Computed values

| Formula | Symmetry | System | Method | Result |
|---|---|---|---|---|
| Hg₀.₁₃₃Ge₀.₈₆₇Te | R3m, no. 160 | randomly mixed alloy | r2SCAN+rVV10 | alloy formation energy relative to the end members 6.0 meV atom⁻¹; enthalpic interaction parameter 0.104 eV per shared site; density ρ 6.61 g/cm³; excess volume over the linear Vegard interpolation between end members 0.3 % |
| LaSc₀.₂₅Ti₀.₇₅O₃ | Pnma, no. 62 | randomly mixed alloy | r2SCAN+U | alloy formation energy relative to the end members 2.6 meV atom⁻¹; enthalpic interaction parameter 0.070 eV per shared site; total spin moment per atom 0.00 μB per atom; density ρ 6.08 g/cm³; excess volume over the linear Vegard interpolation between end members 0.0 % |
| GdMn₀.₅Ti₀.₅O₃ | Pnma, no. 62 | randomly mixed alloy | r2SCAN+U | alloy formation energy relative to the end members -61.6 meV atom⁻¹; enthalpic interaction parameter -1.232 eV per shared site; total spin moment per atom 0.90 μB per atom; density ρ 7.07 g/cm³; excess volume over the linear Vegard interpolation between end members 2.4 % |
| Zr₅Si₂.₂₅Pt₀.₇₅ | P6₃/mcm, no. 193 | randomly mixed alloy | DFT-r2SCAN | alloy formation energy relative to the end members 35.5 meV atom⁻¹; enthalpic interaction parameter 0.505 eV per shared site; density ρ 7.09 g/cm³; excess volume over the linear Vegard interpolation between end members 0.3 % |
| Y0.5Sr0.5Si | Cmcm | random alloy | DFT-r2SCAN | alloy formation energy relative to the end members 83.1 meV atom⁻¹; enthalpic interaction parameter 0.665 eV per shared site; density ρ 3.97 g/cm³; excess volume over the linear Vegard interpolation between end members -1.0 % |
| Ag₀.₂₅Cu₀.₇₅AlTe₂ | I4̄2d, no. 122 | randomly mixed alloy | r2SCAN+rVV10 | alloy formation energy relative to the end members 4.7 meV atom⁻¹; enthalpic interaction parameter 0.099 eV per shared site; density ρ 5.33 g/cm³; excess volume over the linear Vegard interpolation between end members 0.0 % |
| La₀.₅Gd₁.₅CuO₄ | I4/mmm, no. 139 | randomly mixed alloy | DFT-r2SCAN | alloy formation energy relative to the end members 4.6 meV atom⁻¹; enthalpic interaction parameter 0.086 eV per shared site; total spin moment per atom 0.00 μB per atom; density ρ 7.75 g/cm³; excess volume over the linear Vegard interpolation between end members 0.8 % |
| Rh₀.₂₅₄Al₀.₇₄₆ | Fm3̄m, no. 225 | randomly mixed alloy | DFT-r2SCAN | alloy formation energy relative to the end members -513.3 meV atom⁻¹; enthalpic interaction parameter -2.709 eV per shared site; density ρ 5.23 g/cm³; excess volume over the linear Vegard interpolation between end members -4.2 % |